Mg1 Mn2 O9 P2 (No. 62) by HSE06 => calculated energy band gap 2.41 eV
TaMo5 (P2/m), +2% uniaxial strain along [100] by HSE06 => calculated energy band gap 0.00 eV